Calculated properties

Mg2CdHgS2Se2 [Pmm2] | PBEsol (remark: without LO-TO splitting) | highest optical phonon frequency at Γ 336 cm-1
AgNb3O8 [No. 15] | PBEsol (remark: without LO-TO splitting) | highest optical phonon frequency at Γ 868 cm-1
IrNi5Zn6 [Cmmm] | PBEsol (remark: without LO-TO splitting) | highest optical phonon frequency at Γ 277 cm-1
Ga3Al2AsSb4 [No. 44], +1.5% strain applied along the [010] axis | r2SCAN (remark: without LO-TO splitting) | highest optical phonon frequency at Γ 342 cm-1
Li2HgGeO4 [No. 121] | r2SCAN (remark: without LO-TO splitting) | highest optical phonon frequency at Γ 732 cm-1
Y2S3 [No. 70] | PBEsol (remark: without LO-TO splitting) | highest optical phonon frequency at Γ 327 cm-1
Ga2PAs [No. 156], +2.25% shear, axes [11-20] and [1-100] | PBEsol (remark: without LO-TO splitting) | highest optical phonon frequency at Γ 372 cm-1
Y3CuO6 [No. 2] | r2SCAN (remark: without LO-TO splitting) | highest optical phonon frequency at Γ 639 cm-1
Sn2OBr2 [No. 12] | vdW-DF (remark: doubtful: it relaxed to a cell whose proportions differ from the given one's by over 8%; without LO-TO splitting) | highest optical phonon frequency at Γ 537 cm-1
Ru2RhAl3 [P4/mmm] | PET-OMat-S (machine-learned potential) (remark: without LO-TO splitting) | highest optical phonon frequency at Γ 346 cm-1
Ba2LaFeO6 [No. 225] | r²SCAN+U (remark: without LO-TO splitting) | highest optical phonon frequency at Γ 674 cm-1
TaB2 [Pmmn] | HSE06 (remark: without LO-TO splitting) | highest optical phonon frequency at Γ 737 cm-1
Ag4HfTe4 [I-42m] | r²SCAN+rVV10 (remark: without LO-TO splitting) | highest optical phonon frequency at Γ 189 cm-1
Cs2SnAs2O6 [No. 164] | r2SCAN (remark: without LO-TO splitting) | highest optical phonon frequency at Γ 746 cm-1
AgPb2GaS4 [No. 31] | PET-MAD-S 1.6 (machine-learned potential) (remark: without LO-TO splitting) | highest optical phonon frequency at Γ 347 cm-1
HfTiSn2 [No. 123] | LDA (remark: without LO-TO splitting) | highest optical phonon frequency at Γ 240 cm-1